Simulation summary

## O4TiV2 (201) (C2/m, no. 12)
r²SCAN+rVV10 results
surface energy: 1.52 J/m^2

## La3Cu3BiSb3 (C2), (20-1) surface
r²SCAN results
surface energy: 0.99 J/m^2

## Sc7GeS5 (Cmcm), (100) surface, ending in Sc7GeS5 over Sc7GeS5
r²SCAN results
surface energy: 1.32 J/m^2

## Ga2Te5 (100) (I4/m, no. 87), outermost layer Te, subsurface Te and Ga2Te
r²SCAN+rVV10 results
surface energy: 0.33 J/m^2

## BeIr2Pt6Si3 (114) (P-4m2, no. 115)
r²SCAN results
surface energy: 2.07 J/m^2

## Cd3Hg2STe4 (P1), (010) surface, 4.5 Å film
HSE results
surface energy: 0.15 J/m^2

## Ga4La3Pt4 (100) (Immm, no. 71), outermost layer Ga4La3Pt4, subsurface Ga4La3Pt4
r²SCAN results
surface energy: 1.36 J/m^2

## Ti2NiIr (Fm-3m), (100) surface, ending in half a plane of Ti over NiIr
r²SCAN results
surface energy: 2.57 J/m^2

## AgAl2CuS4 (102) (I-42m, no. 121), outermost layer S, subsurface AgCuAl2S2
r²SCAN results
surface energy: 0.54 J/m^2

## ErPt2 (Fd-3m), (111) surface
r²SCAN results
surface energy: 1.67 J/m^2

## Rb2Se5Si2 (010) (C2/c, no. 15), film thickness 8.0 Å
HSE results
remark: doubtful: it includes the strain energy of another functional's geometry
surface energy: 0.08 J/m^2

## LiMgN (F-43m), (110) surface, 3.5 Å film
WC results
remark: doubtful: it includes the strain energy of another functional's geometry
surface energy: 1.18 J/m^2